1. CdPtTh (Pnma, No. 62): DFT-r2SCAN conventional cell volume (Z = 4) 277.4 Å³, volume per atom 23.12 Å³
2. Pt3LaP (P4mm, No. 99): DFT-r2SCAN conventional cell volume (Z = 1) 91.80 Å³
3. LiPbN (P63mc): mBEEF conventional cell volume 101.6 Å³, number of atoms in the cell 6
4. CrSBr (Pmmn, No. 59): DFT (LDA) unit-cell volume 125.4 Å³, number of formula units Z 2
5. Sn2SeS3 (R-3m, No. 166): PET-MAD-S 1.6 (machine-learned potential) cell volume V (hexagonal axes) 878.9 Å³, number of atoms in the cell 36, volume per atom 24.41 Å³
6. BiCu2Ba2As (P-6m2, No. 187): DFT-PBEsol unit cell volume 646.3 Å³, number of formula units Z 4, volume per atom 26.93 Å³
7. KAg2Br3 (P-4m2): r2SCAN+rVV10 cell volume V (6 atoms) 176.6 Å³, volume per atom 29.44 Å³
8. Pd2Si (Immm, No. 71): DFT-r2SCAN unit cell volume (Z = 2) 84.00 Å³
9. Cd5S2Se2Te (I-4m2, No. 119): DFT-PBEsol unit cell volume (20 atoms) 559.1 Å³
10. paramelaconite (Cu4O3): DFT-r2SCAN unit cell volume 331.2 Å³, number of atoms in the cell 28
11. Ga2In2AsSb2P (Pm, No. 6): PET-OMat-S (machine-learned potential) unit cell volume 231.7 Å³, number of atoms in the cell 8
12. ScInW2O8 (P-3m1): DFT-PBEsol unit cell volume 213.4 Å³, number of atoms in the cell 12
13. NiCo2Pt (P4/mmm): HISS cell volume (Z = 1) 52.68 Å³, volume per atom 13.17 Å³
14. BaTe2 (I4/mcm, No. 140): r2SCAN+rVV10 cell volume 463.2 Å³, number of formula units Z 4, volume per atom 38.60 Å³
15. NbVZrN3 (P3m1, No. 156): DFT-r2SCAN unit cell volume (Z = 1) 62.75 Å³
16. CoRuMo2 (P3m1, No. 156): DFT-PBEsol unit cell volume 54.88 Å³, number of atoms in the cell 4, volume per atom 13.72 Å³
17. Hf2GeS4Se2 (Cm, No. 8): vdW-DF cell volume (Z = 2) 461.0 Å³
18. wurtzite CdTe (P63mc): DFT-PBEsol unit cell volume 136.7 Å³, number of formula units Z 2
19. NbV3Se8 (C2/m): DFT-r2SCAN volume of the unit cell 490.7 Å³, number of formula units Z 2, volume per atom 20.45 Å³
20. SiGe (I212121, No. 24): MACE-MPA-0 (machine-learned potential) conventional cell volume 347.4 Å³, number of formula units Z 8
21. Sn2SiGe2 (Imm2): DFT-HSE06 volume of the unit cell (20 atoms) 535.5 Å³
22. MgZnGa (C2/m): DFT-r2SCAN unit cell volume (Z = 4) 209.5 Å³
23. K2SbBr5 (C2, No. 5): PET-OMAD-S (machine-learned potential) volume of the unit cell (16 atoms) 662.0 Å³, volume per atom 41.38 Å³
24. B2 AgSc (Pm-3m, No. 221): DFT (LDA) volume of the conventional unit cell 37.16 Å³, number of atoms in the cell 2, volume per atom 18.58 Å³
25. NiMn5 (P-62m, No. 189): optB88-vdW conventional cell volume 63.49 Å³, number of formula units Z 1
26. rock-salt YP (Fm-3m): PET-OMat-S (machine-learned potential) unit cell volume (Z = 4) 182.5 Å³
27. Mg2HfO4 (C2/m): PET-OMAD-S (machine-learned potential) cell volume V 177.8 Å³, number of atoms in the cell 14, volume per atom 12.70 Å³
28. Cu5V2O8 (P-1): r2SCAN+U unit cell volume (Z = 1) 191.5 Å³, volume per atom 12.77 Å³
29. CoCrThYSi4 (Pmmn, No. 59): DFT-r2SCAN volume of the unit cell 279.7 Å³, number of formula units Z 2, volume per atom 17.48 Å³
30. ZnCdO2 (C222, No. 21): DFT-PBE conventional cell volume 115.4 Å³, number of formula units Z 2, volume per atom 14.43 Å³
31. GaInP2 (R3m, No. 160): DFT-HSE06 volume of the unit cell (hexagonal axes) 552.4 Å³, number of atoms in the cell 24
32. InScN2 (Pmmn, No. 59): DFT-PBE cell volume 97.86 Å³, number of formula units Z 2, volume per atom 12.23 Å³